{"compound": "La4SbPSe2", "space_group": "P2/m", "method": "r²SCAN+rVV10", "La 5d PDOS per atom integrated over occupied states": 2.0, "La 4f PDOS per atom integrated over occupied states": 0.2, "barycentre of the filled part of the La 4f band referenced to the Fermi energy [eV]": -2.22, "Sb 5s PDOS per atom integrated over occupied states": 1.4, "barycentre of the filled part of the Sb 5s band referenced to the Fermi energy [eV]": -9.23, "Sb 5p PDOS per atom integrated over occupied states": 3.6}
{"compound": "Sr2MgSbAs", "space_group": "Cmc21", "method": "r²SCAN+rVV10", "Sb 5s PDOS per atom integrated over occupied states": 1.8, "mean energy of the filled antimony 5s states measured from the valence band edge [eV]": -8.42, "Sb 5p PDOS per atom integrated over occupied states": 4.9, "mean energy of the filled antimony 5p states measured from the valence band edge [eV]": -1.45, "As 4s PDOS per atom integrated over occupied states": 1.8, "mean energy of the filled arsenic 4s states measured from the valence band edge [eV]": -9.86}
{"compound": "Sr2Rh4InAs3", "space_group": "P-4m2", "method": "r2SCAN", "Rh 4d PDOS per atom integrated over occupied states": 8.5, "barycentre of the filled part of the Rh 4d band referenced to the Fermi energy [eV]": -2.61, "In 5s PDOS per atom integrated over occupied states": 1.2, "barycentre of the filled part of the In 5s band referenced to the Fermi energy [eV]": -6.11, "In 5p PDOS per atom integrated over occupied states": 2.0, "As 4s PDOS per atom integrated over occupied states": 1.6}
{"compound": "C15 CaIr2", "method": "r2SCAN", "Ir 5d PDOS per atom integrated over occupied states": 8.1, "barycentre of the filled part of the Ir 5d band referenced to the Fermi energy [eV]": -2.73}
{"compound": "Pd9Au2Bi", "space_group": "P4/mmm", "method": "r2SCAN", "Pd 4d PDOS per atom integrated over occupied states": 9.3, "barycentre of the filled part of the Pd 4d band referenced to the Fermi energy [eV]": -2.36, "Au 5d PDOS per atom integrated over occupied states": 9.7, "barycentre of the filled part of the Au 5d band referenced to the Fermi energy [eV]": -3.99, "Bi 6s PDOS per atom integrated over occupied states": 1.7, "barycentre of the filled part of the Bi 6s band referenced to the Fermi energy [eV]": -11.34}
{"compound": "C17H16O3S", "space_group": "P-1", "method": "r²SCAN+rVV10", "C 2p PDOS per atom integrated over occupied states": 2.9, "mean energy of the filled carbon 2p states measured from the valence band edge [eV]": -4.95, "H 1s PDOS per atom integrated over occupied states": 0.7, "mean energy of the filled hydrogen 1s states measured from the valence band edge [eV]": -5.56, "O 2p PDOS per atom integrated over occupied states": 4.6, "mean energy of the filled oxygen 2p states measured from the valence band edge [eV]": -4.32}
{"compound": "C13H16N2O9", "space_group": "P21", "method": "r²SCAN+rVV10", "N 2p PDOS per atom integrated over occupied states": 3.5, "mean energy of the filled nitrogen 2p states measured from the valence band edge [eV]": -5.82}
{"compound": "Tl2SbSe3", "space_group": "C2/m", "method": "r²SCAN+rVV10", "Tl 6s PDOS per atom integrated over occupied states": 1.7, "barycentre of the filled part of the Tl 6s band referenced to the Fermi energy [eV]": -5.16, "Tl 6p PDOS per atom integrated over occupied states": 1.2, "Sb 5s PDOS per atom integrated over occupied states": 1.9, "barycentre of the filled part of the Sb 5s band referenced to the Fermi energy [eV]": -8.30, "Sb 5p PDOS per atom integrated over occupied states": 2.4}
{"compound": "ScZrCu3", "space_group": "C2/m", "method": "r2SCAN", "Sc 3d PDOS per atom integrated over occupied states": 1.9, "barycentre of the filled part of the Sc 3d band referenced to the Fermi energy [eV]": -1.98, "Zr 4d PDOS per atom integrated over occupied states": 3.3, "barycentre of the filled part of the Zr 4d band referenced to the Fermi energy [eV]": -2.18, "Cu 3d PDOS per atom integrated over occupied states": 9.7, "barycentre of the filled part of the Cu 3d band referenced to the Fermi energy [eV]": -3.56}
{"compound": "Pd5In2Bi", "space_group": "I4/mmm", "method": "r2SCAN", "Bi 6s PDOS per atom integrated over occupied states": 1.7, "barycentre of the filled part of the Bi 6s band referenced to the Fermi energy [eV]": -11.08, "Bi 6p PDOS per atom integrated over occupied states": 3.0, "barycentre of the filled part of the Bi 6p band referenced to the Fermi energy [eV]": -3.98}
{"compound": "Zr6ZnN", "space_group": "P-1", "method": "r2SCAN", "Zr 4d PDOS per atom integrated over occupied states": 3.0, "barycentre of the filled part of the Zr 4d band referenced to the Fermi energy [eV]": -1.54, "Zn 3d PDOS per atom integrated over occupied states": 9.9, "barycentre of the filled part of the Zn 3d band referenced to the Fermi energy [eV]": -7.25, "N 2p PDOS per atom integrated over occupied states": 4.1, "barycentre of the filled part of the N 2p band referenced to the Fermi energy [eV]": -4.84}
{"compound": "La3CuO2S3", "space_group": "Pnma", "method": "r2SCAN", "O 2p PDOS per atom integrated over occupied states": 4.7, "mean energy of the filled oxygen 2p states measured from the valence band edge [eV]": -3.40, "S 3p PDOS per atom integrated over occupied states": 4.7, "mean energy of the filled sulfur 3p states measured from the valence band edge [eV]": -2.93}
{"compound": "ScZnSn", "space_group": "P63/mmc", "method": "r2SCAN", "Sn 5p PDOS per atom integrated over occupied states": 3.6, "barycentre of the filled part of the Sn 5p band referenced to the Fermi energy [eV]": -2.94}
{"compound": "Sc3RhInAl2Ge2", "space_group": "Amm2", "method": "r2SCAN", "Sc 3d PDOS per atom integrated over occupied states": 1.9, "barycentre of the filled part of the Sc 3d band referenced to the Fermi energy [eV]": -2.31, "Rh 4d PDOS per atom integrated over occupied states": 8.4, "barycentre of the filled part of the Rh 4d band referenced to the Fermi energy [eV]": -3.19, "In 5s PDOS per atom integrated over occupied states": 1.0, "barycentre of the filled part of the In 5s band referenced to the Fermi energy [eV]": -6.96}
{"compound": "C12H16AgBF4N4O2", "space_group": "P-4", "method": "r²SCAN+rVV10", "O 2p PDOS per atom integrated over occupied states": 4.6, "mean energy of the filled oxygen 2p states measured from the valence band edge [eV]": -3.36, "N 2p PDOS per atom integrated over occupied states": 3.6, "mean energy of the filled nitrogen 2p states measured from the valence band edge [eV]": -3.54, "H 1s PDOS per atom integrated over occupied states": 0.7, "mean energy of the filled hydrogen 1s states measured from the valence band edge [eV]": -5.09}
{"compound": "Eu", "space_group": "Cmme", "method": "r2SCAN", "Eu 5d PDOS per atom integrated over occupied states": 1.3, "barycentre of the filled part of the Eu 5d band referenced to the Fermi energy [eV]": -0.99, "Eu 4f PDOS per atom integrated over occupied states": 6.9, "barycentre of the filled part of the Eu 4f band referenced to the Fermi energy [eV]": -0.56}
{"compound": "CrNbS4", "space_group": "P2/m", "method": "r²SCAN+rVV10", "Cr 3d PDOS per atom integrated over occupied states": 4.8, "barycentre of the filled part of the Cr 3d band referenced to the Fermi energy [eV]": -2.31, "Nb 4d PDOS per atom integrated over occupied states": 3.8, "S 3p PDOS per atom integrated over occupied states": 4.5, "barycentre of the filled part of the S 3p band referenced to the Fermi energy [eV]": -2.99}
{"compound": "Sm3Os4Ge13", "space_group": "Pm-3n", "method": "r2SCAN", "Sm 5d PDOS per atom integrated over occupied states": 2.2, "barycentre of the filled part of the Sm 5d band referenced to the Fermi energy [eV]": -3.11, "Os 5d PDOS per atom integrated over occupied states": 7.2, "barycentre of the filled part of the Os 5d band referenced to the Fermi energy [eV]": -2.77, "Ge 4s PDOS per atom integrated over occupied states": 1.5, "barycentre of the filled part of the Ge 4s band referenced to the Fermi energy [eV]": -8.51}
{"compound": "Rb4Ca3H10", "space_group": "I4/mmm", "method": "r2SCAN", "Rb 4p PDOS per atom integrated over occupied states": 6.0, "mean energy of the filled rubidium 4p states measured from the valence band edge [eV]": -9.97, "H 1s PDOS per atom integrated over occupied states": 1.6, "mean energy of the filled hydrogen 1s states measured from the valence band edge [eV]": -0.60}
{"compound": "Ca5Cu2Ir2O12", "space_group": "P1", "method": "r²SCAN+U", "Cu 3d PDOS per atom integrated over occupied states": 9.2, "mean energy of the filled copper 3d states measured from the valence band edge [eV]": -4.36, "Ir 5d PDOS per atom integrated over occupied states": 6.4, "mean energy of the filled iridium 5d states measured from the valence band edge [eV]": -4.53, "O 2p PDOS per atom integrated over occupied states": 5.1, "mean energy of the filled oxygen 2p states measured from the valence band edge [eV]": -3.49}
{"compound": "Y2ScAlO6", "space_group": "P21/c", "method": "r2SCAN", "Y 4d PDOS per atom integrated over occupied states": 1.2, "mean energy of the filled yttrium 4d states measured from the valence band edge [eV]": -2.36, "Sc 3d PDOS per atom integrated over occupied states": 1.2, "mean energy of the filled scandium 3d states measured from the valence band edge [eV]": -2.39, "Al 3p PDOS per atom integrated over occupied states": 0.6, "mean energy of the filled aluminum 3p states measured from the valence band edge [eV]": -3.35}
{"compound": "Sc2TeSe", "space_group": "R-3m", "method": "r2SCAN", "Sc 3d PDOS per atom integrated over occupied states": 2.0, "barycentre of the filled part of the Sc 3d band referenced to the Fermi energy [eV]": -2.90, "Te 5s PDOS per atom integrated over occupied states": 1.7, "barycentre of the filled part of the Te 5s band referenced to the Fermi energy [eV]": -12.58, "Te 5p PDOS per atom integrated over occupied states": 4.7, "barycentre of the filled part of the Te 5p band referenced to the Fermi energy [eV]": -4.15}
{"compound": "Zr2CoAs2", "space_group": "P63/mmc", "method": "r2SCAN", "As 4p PDOS per atom integrated over occupied states": 3.8, "barycentre of the filled part of the As 4p band referenced to the Fermi energy [eV]": -4.35}
{"compound": "C18H13NO4", "space_group": "P-1", "method": "r²SCAN+rVV10", "C 2p PDOS per atom integrated over occupied states": 2.7, "mean energy of the filled carbon 2p states measured from the valence band edge [eV]": -5.05, "H 1s PDOS per atom integrated over occupied states": 0.7, "mean energy of the filled hydrogen 1s states measured from the valence band edge [eV]": -5.88, "O 2p PDOS per atom integrated over occupied states": 4.5, "mean energy of the filled oxygen 2p states measured from the valence band edge [eV]": -4.47}